DFT results

* aluminum zirconium fluoride (AlZrF7) (#14), (11-2) surface plane: r2SCAN surface ionization energy 9.24 eV